First-principles data

[rev-vdW-DF2] MoNbS4 (No. 6): formation energy per atom = -1.0 eV atom⁻¹
[DFT (r2SCAN)] Be4BaLi2O6 (No. 130): barium 5p occupation number per atom = 5.8, barycentre of the filled part of the Ba 5p band referenced to the valence band edge Ev = -10.65 eV, oxygen 2p occupation number per atom = 5.1, barycentre of the filled part of the O 2p band referenced to the valence band edge Ev = -2.08 eV
[HSE06 + spin-orbit coupling] SnZrBa2O6 (No. 225), hole carriers: S (300 K, doping 1e+18 cm⁻³) = 734 μV/K, S (300 K, doping 1e+19 cm⁻³) = 536 μV/K, S (300 K, doping 1e+20 cm⁻³) = 340 μV/K, S (300 K, doping 1e+21 cm⁻³) = 155 μV/K
[r²SCAN+rVV10 with HSE06 band edges] monoclinic HfO2(10-1) on a trigonal CaZn2As2(10-11) substrate: valence band offset Ev(HfO2) − Ev(CaZn2As2) = -4.05 eV, conduction band offset Ec(HfO2) − Ec(CaZn2As2) = 0.405 eV
[DFT (r2SCAN)] ScPdGe (P-62m): near-Fermi-level density of states (DOS, window half-width ≈ 0.2 eV) = 0.536 states/eV per atom
[revPBE] CrSc3O6 (No. 148): average volume per atom = 12 Å3/atom
[DFT (r2SCAN)] RhMo2Ti3 (No. 123): average volume per atom = 15 Å3/atom
[r²SCAN+U] TiNbO4 (P21/c): dE_g/dP = -22.2 meV/GPa, theoretical dE_g/d ln V = 4.73 eV, theoretical change in the smallest direct energy gap per unit volumetric strain = 3.63 eV, log-log slope of magnetic moment versus volume = 0.71, bulk modulus B = 213 GPa
[r²SCAN+rVV10] Zr5MgN6 (No. 12): ħω_p (minimum over directions) = 4.59 eV, maximum plasma frequency over all directions = 6.41 eV, ωp (E ∥ a) = 5.05 eV, b-axis plasma energy ħω_p = 5.61 eV, plasma energy along the c direction = 5.49 eV, vF (rms) = 7.35 10⁵ m/s
[HSE06 + spin-orbit coupling] CsAg3S2 (C2/m): intrinsic electron or hole concentration at 900 K = 2.3e+16 per cm³
[r²SCAN+rVV10] wurtzite-structured ZnO(10−10)/Cu3Au(111) interface (remark: this method failed a lab check: a work of adhesion's change between two substrates): work of interfacial separation per unit area = 1.49 J m⁻², work of adhesion (capped at twice the metal surface energy) = 1.49 J m⁻², Young's contact angle = 95.0 degrees
[hybrid DFT (HSE06)] AlIrNbLi (No. 131): near-Fermi-level density of states (DOS, window half-width ≈ 0.4 eV) = 0.168 states/eV per atom
[r²SCAN+D3(BJ)] 3R-WS2 (R3m), -1.6% uniaxial strain along [1-100]: frequency of the lowest Γ-point optical mode (negative values denote imaginary frequencies) = 300.3 1/cm
[r²SCAN+rVV10] monoclinic InTaO4(110) on a cubic ZrO2(110) substrate: interface separation energy = 3.02 J m⁻², closest atomic contact across the interface = 2.00 Å, interface dipole Δ = 1.29 eV
[r²SCAN+rVV10] bilayer with CdBr2 on top of MoSTe: areal binding energy = 12.7 meV/Å^2, interface spacing = 3.75 Å, interface dipole Δ = -0.0414 eV
[r²SCAN+U+rVV10] K3Mn2SnCl9 (P-3m1): Mn-site Vzz = 0.193 ×10²¹ V/m², (Vxx − Vyy)/Vzz at the Mn site = 0.00, absolute value of the nuclear quadrupole coupling constant of manganese = 1.54 MHz, highest zero-field quadrupole resonance frequency of the Mn nuclei = 0.462 MHz, Sn-site Vzz = -2.27 ×10²¹ V/m², (Vxx − Vyy)/Vzz at the Sn site = 0.00
[r²SCAN+rVV10] AgFe2GaTe4 (I-42m), at 300 K: median mean free path (MFP) of heat-conducting phonons = 76 nm, median group velocity vg of the heat carriers = 1.6 km/s, median phonon scattering time for heat-carrying modes = 46 ps
[DFT (r2SCAN)] Cu2DySi2 (No. 139): lightness in the CIE L*a*b* color space = 75, CIELAB a* = 6, CIE 1976 b* coordinate = 1, CIE 1976 a,b chroma = 6
[optB88-vdW+SOC] Cu5Co (No. 10): net magnetization = 0.2 μB/atom
[DFT (r2SCAN)] FrBe4As3 (P4/mmm): average Bader volume of Fr = 36.5 Å³, average Bader volume of Be = 2.7 Å³, average Bader volume of As = 35.6 Å³
[DFT (r2SCAN)] Li3BN2 (No. 14): vib. free energy (50 K) = 93 meV/atom, vib. free energy (100 K) = 93 meV/atom, vib. free energy (200 K) = 88 meV/atom, vib. free energy (298 K) = 77 meV/atom, vib. free energy (600 K) = 11 meV/atom, vib. free energy (1000 K) = -128 meV/atom
[r²SCAN+rVV10] NbAu3Te4 (No. 215): net magnetization = 0.0 μB/atom
[DFT (r2SCAN)] Pt9IrRh2 (No. 123): formation energy per atom = 0.0 eV atom⁻¹
[DFT (r2SCAN)] IrBaSbO6 (No. 149), (10-11) surface, terminated by 2 O, with Ir beneath, from the bulk band edges: surface ionization potential (IP) = 5.6 eV
[hybrid DFT (HSE06)] MgCsBr3 (No. 194), neutral vacant magnesium site (Va_{Mg}), 30-atom host supercell: theoretical largest gap near EF = 5.103 eV, theoretical HOMO-LUMO energy gap ΔEHL = 0.185 eV, total spin moment per cell = 2 Bohr magnetons, largest local spin magnetic moment μ_spin = 0.242 Bohr magnetons
[B3LYP] C15 Co2Ta (remark: in its own antiferromagnetic order): net magnetization = 0.0 μB/atom
[DFT (r2SCAN)] Ru5MnSc6 (No. 71): Mn-site Vzz = 1.63 ×10²¹ V/m², (Vxx − Vyy)/Vzz at the Mn site = 0.13, absolute value of the nuclear quadrupole coupling constant of manganese = 13.0 MHz, highest zero-field quadrupole resonance frequency of the Mn nuclei = 3.88 MHz
[r²SCAN+U] VTi2ScO6 (No. 1): electron density-of-states effective mass = 7.1 m_0, NC (300 K) = 4.8e+20 per cm³, energy separation to the next conduction band of the same spin = 0.04 eV, effective mass of a hole (m*h) = 4.2 m_0, mh* (DOS) = 6.4 m_0, Nv at 300 K = 4.1e+20 per cm³
[DFT (r2SCAN)] PdAgBaF6 (No. 1): energy above the convex hull = 20 meV/atom, cohesive energy (E_coh) = 3.93 eV atom⁻¹, mass density = 6.03 g/cc
[r²SCAN+rVV10] C9H6N3O7Tb (P-1): shear modulus = 14.9 GPa, Young's modulus of elasticity = 38.5 GPa, Poisson ratio = 0.30, mass density = 2.70 g/cc, bulk modulus B = 24.2 GPa, A^U = 3.9
[DFT (r2SCAN)] La2SiO4Se (No. 57): ω_max = 973 1/cm, highest long-wavelength LO phonon frequency ωLO = 966 1/cm, mean phonon frequency = 351 1/cm, Debye temperature θD from the average phonon frequency = 673 K, largest phonon band gap = 248 1/cm, zero-point energy correction = 65.2 meV/atom
[DFT (r2SCAN)] MnRaH9 (No. 194): electron density-of-states effective mass = 1.5 m_0, NC (300 K) = 4.6e+19 per cm³, energy of the next conduction band above the lowest one = 0.97 eV, effective mass of a hole (m*h) = 8.5 m_0, mh* (DOS) = 21 m_0, Nv at 300 K = 2.4e+21 per cm³